Calculated properties

orthorhombic InTiZr3 (Cmcm) by DFT-r2SCAN -> energy above hull (E_hull) 73 meV per atom, crystal binding energy relative to isolated atoms 5.00 eV atom⁻¹, electronic DOS g(EF) 0.95 per eV per atom, γ_bare 11.20 mJ/(mol K²), D_calc 6.69 g/cm3
Sr2FeZrO6 (P4/mmm) by r2SCAN+U -> energy above hull (E_hull) 52 meV per atom, electronic DOS g(EF) 0.06 per eV per atom, γ_bare 1.5 mJ/(mol K²), D_calc 5.37 g/cm3
cubic PtTa3 (Pm-3n) by DFT-r2SCAN -> energy above hull (E_hull) 0.0 meV per atom, crystal binding energy relative to isolated atoms 7.85 eV atom⁻¹, electronic DOS g(EF) 1.23 per eV per atom, γ_bare 11.56 mJ/(mol K²), D_calc 17.8 g/cm3, formation energy with SOC -0.479 eV atom⁻¹
tetragonal NiSe (P42/mnm) by DFT-r2SCAN -> energy above hull (E_hull) 60 meV per atom, crystal binding energy relative to isolated atoms 3.88 eV atom⁻¹, electronic DOS g(EF) 0.69 per eV per atom, γ_bare 3.26 mJ/(mol K²), D_calc 6.10 g/cm3; vs experimental value: NiSe (phase not stated): cohesive energy 728 kJ/mol (heats of formation), density 7.2 g/cm³ (300 K)
orthorhombic NiPdPt (Cmcm) by DFT-r2SCAN -> energy above hull (E_hull) 46 meV per atom, crystal binding energy relative to isolated atoms 4.86 eV atom⁻¹, electronic DOS g(EF) 0.79 per eV per atom, γ_bare 5.61 mJ/(mol K²), D_calc 14.36 g/cm3, formation energy with SOC -0.040 eV atom⁻¹
WCo2Ni (P4/mmm) by DFT-r2SCAN -> energy above hull (E_hull) 149 meV per atom, crystal binding energy relative to isolated atoms 5.39 eV atom⁻¹, electronic DOS g(EF) 0.44 per eV per atom, γ_bare 4.16 mJ/(mol K²), D_calc 13 g/cm3, formation energy with SOC 0.130 eV atom⁻¹
trigonal AuCa2In2Pd3 (P3m1) by DFT-r2SCAN -> energy above hull (E_hull) 35 meV per atom, crystal binding energy relative to isolated atoms 3.80 eV atom⁻¹, electronic DOS g(EF) 0.44 per eV per atom, γ_bare 8.24 mJ/(mol K²), D_calc 8.19 g/cm3, formation energy with SOC -0.715 eV atom⁻¹
orthorhombic Ag5Zn6 (Immm) by DFT-r2SCAN -> energy above hull (E_hull) 49 meV per atom, crystal binding energy relative to isolated atoms 2.11 eV atom⁻¹, electronic DOS g(EF) 0.25 per eV per atom, γ_bare 6.6 mJ/(mol K²), D_calc 8.81 g/cm3
Pt3B (P6322) by DFT-r2SCAN -> energy above hull (E_hull) 51 meV per atom, crystal binding energy relative to isolated atoms 5.99 eV atom⁻¹, electronic DOS g(EF) 0.32 per eV per atom, γ_bare 3.00 mJ/(mol K²), D_calc 18.13 g/cm3, formation energy with SOC -0.149 eV atom⁻¹
tetragonal Cu5MgZn2 (P4/mmm) by DFT-r2SCAN -> energy above hull (E_hull) 55 meV per atom, crystal binding energy relative to isolated atoms 3.08 eV atom⁻¹, electronic DOS g(EF) 0.27 per eV per atom, γ_bare 5.20 mJ/(mol K²), D_calc 7.71 g/cm3
Cu2C2N3H2Cl2 (Imma) by DFT-r2SCAN -> energy above hull (E_hull) 150 meV per atom, crystal binding energy relative to isolated atoms 4.26 eV atom⁻¹, electronic DOS g(EF) 0.06 per eV per atom, γ_bare 1.4 mJ/(mol K²), D_calc 3.05 g/cm3
orthorhombic Al5PdSc6 (Cmmm) by DFT-r2SCAN -> energy above hull (E_hull) 41 meV per atom, crystal binding energy relative to isolated atoms 4.38 eV atom⁻¹, electronic DOS g(EF) 0.61 per eV per atom, γ_bare 17.4 mJ/(mol K²), D_calc 3.70 g/cm3
Li2PuAu2Sb2 (R-3m) by DFT-r2SCAN -> energy above hull (E_hull) 0.0 meV per atom, crystal binding energy relative to isolated atoms 3.29 eV atom⁻¹, electronic DOS g(EF) 0.52 per eV per atom, γ_bare 8.54 mJ/(mol K²), D_calc 10.13 g/cm3, formation energy with SOC -0.667 eV atom⁻¹
tetragonal Fe2IrW (P4/mmm) by DFT-r2SCAN -> energy above hull (E_hull) 144 meV per atom, crystal binding energy relative to isolated atoms 6.12 eV atom⁻¹, electronic DOS g(EF) 0.56 per eV per atom, γ_bare 5.28 mJ/(mol K²), D_calc 15.39 g/cm3, formation energy with SOC -0.019 eV atom⁻¹
Y3CrAl3Ge2 (P-62m) by DFT-r2SCAN -> energy above hull (E_hull) 0.0 meV per atom, crystal binding energy relative to isolated atoms 4.51 eV atom⁻¹, electronic DOS g(EF) 0.21 per eV per atom, γ_bare 4.59 mJ/(mol K²), D_calc 5.02 g/cm3
triclinic Ga4In3Mg2 (P-1) by DFT-r2SCAN -> energy above hull (E_hull) 85 meV per atom, crystal binding energy relative to isolated atoms 2.46 eV atom⁻¹, electronic DOS g(EF) 0.36 per eV per atom, γ_bare 7.65 mJ/(mol K²), D_calc 5.75 g/cm3
Mo2P3 (P-6m2) by DFT-r2SCAN -> energy above hull (E_hull) 10 meV per atom, crystal binding energy relative to isolated atoms 4.89 eV atom⁻¹, electronic DOS g(EF) 0.18 per eV per atom, γ_bare 2.15 mJ/(mol K²), D_calc 6.07 g/cm3
tetragonal Pd3Si4Y2Zn (P-4m2) by DFT-r2SCAN -> energy above hull (E_hull) 50 meV per atom, crystal binding energy relative to isolated atoms 4.90 eV atom⁻¹, electronic DOS g(EF) 0.28 per eV per atom, γ_bare 6.7 mJ/(mol K²), D_calc 6.57 g/cm3
monoclinic CrPa8S17 (C2/m) by DFT-r2SCAN -> energy above hull (E_hull) 0.0 meV per atom, crystal binding energy relative to isolated atoms 5.89 eV atom⁻¹, electronic DOS g(EF) 0.47 per eV per atom, γ_bare 28.6 mJ/(mol K²), D_calc 7.01 g/cm3, formation energy with SOC -1.866 eV atom⁻¹
orthorhombic CdO6PtRh2 (Cmmm) by DFT-r2SCAN -> energy above hull (E_hull) 0.0 meV per atom, crystal binding energy relative to isolated atoms 4.43 eV atom⁻¹, electronic DOS g(EF) 0.39 per eV per atom, γ_bare 9.1 mJ/(mol K²), D_calc 8.84 g/cm3, formation energy with SOC -0.968 eV atom⁻¹
tetragonal RhSn3Sr (I4mm) by DFT-r2SCAN -> energy above hull (E_hull) 8 meV per atom, crystal binding energy relative to isolated atoms 3.99 eV atom⁻¹, electronic DOS g(EF) 0.35 per eV per atom, γ_bare 4.15 mJ/(mol K²), D_calc 7.07 g/cm3, formation energy with SOC -0.589 eV atom⁻¹
tetragonal As4Ir3PtSr2 (P-4m2) by DFT-r2SCAN -> energy above hull (E_hull) 110 meV per atom, crystal binding energy relative to isolated atoms 4.90 eV atom⁻¹, electronic DOS g(EF) 0.44 per eV per atom, γ_bare 10.4 mJ/(mol K²), D_calc 10.83 g/cm3, formation energy with SOC -0.675 eV atom⁻¹
tetragonal LaSi8Sr3 (P-4m2) by DFT-r2SCAN -> energy above hull (E_hull) 3 meV per atom, crystal binding energy relative to isolated atoms 4.38 eV atom⁻¹, electronic DOS g(EF) 0.26 per eV per atom, γ_bare 7.4 mJ/(mol K²), D_calc 3.84 g/cm3
Ba2PaSbS6 (P4/mmm) by r2SCAN+rVV10 -> energy above hull (E_hull) 87 meV per atom, crystal binding energy relative to isolated atoms 4.93 eV atom⁻¹, electronic DOS g(EF) 0.04 per eV per atom, γ_bare 1.0 mJ/(mol K²), D_calc 4.83 g/cm3, formation energy with SOC -1.682 eV atom⁻¹
Sc4FeTe (C2/c) by DFT-r2SCAN -> energy above hull (E_hull) 84 meV per atom, crystal binding energy relative to isolated atoms 4.27 eV atom⁻¹, electronic DOS g(EF) 0.48 per eV per atom, γ_bare 6.72 mJ/(mol K²), D_calc 4.57 g/cm3, formation energy with SOC -0.423 eV atom⁻¹
CrAu5 (C2/m) by DFT-r2SCAN -> energy above hull (E_hull) 19 meV per atom, crystal binding energy relative to isolated atoms 3.48 eV atom⁻¹, electronic DOS g(EF) 0.29 per eV per atom, γ_bare 4.08 mJ/(mol K²), D_calc 16.68 g/cm3, formation energy with SOC -0.054 eV atom⁻¹
CaMn4Ge6 (I-42m) by DFT-r2SCAN -> energy above hull (E_hull) 211 meV per atom, crystal binding energy relative to isolated atoms 3.56 eV atom⁻¹, electronic DOS g(EF) 0.33 per eV per atom, γ_bare 8.5 mJ/(mol K²), D_calc 6.01 g/cm3
CaGeSi (R-3m) by DFT-r2SCAN -> energy above hull (E_hull) 10 meV per atom, crystal binding energy relative to isolated atoms 4.04 eV atom⁻¹, electronic DOS g(EF) 0.15 per eV per atom, γ_bare 1.08 mJ/(mol K²), D_calc 3.47 g/cm3
Ba2GeSe (Cmcm) by r2SCAN+rVV10 -> energy above hull (E_hull) 39 meV per atom, crystal binding energy relative to isolated atoms 4.33 eV atom⁻¹, electronic DOS g(EF) 0.21 per eV per atom, γ_bare 2.00 mJ/(mol K²), D_calc 5.07 g/cm3
Ti2CrCu (P4/mmm) by DFT-r2SCAN -> energy above hull (E_hull) 73 meV per atom, crystal binding energy relative to isolated atoms 4.20 eV atom⁻¹, electronic DOS g(EF) 0.90 per eV per atom, γ_bare 8.44 mJ/(mol K²), D_calc 6.06 g/cm3
tetragonal LaNRuSi (P4/nmm) by DFT-r2SCAN -> energy above hull (E_hull) 0.0 meV per atom, crystal binding energy relative to isolated atoms 6.14 eV atom⁻¹, electronic DOS g(EF) 0.22 per eV per atom, γ_bare 2.12 mJ/(mol K²), D_calc 7.04 g/cm3
orthorhombic In2MgRh3 (Cmmm) by DFT-r2SCAN -> energy above hull (E_hull) 20 meV per atom, crystal binding energy relative to isolated atoms 4.39 eV atom⁻¹, electronic DOS g(EF) 0.25 per eV per atom, γ_bare 3.54 mJ/(mol K²), D_calc 9.81 g/cm3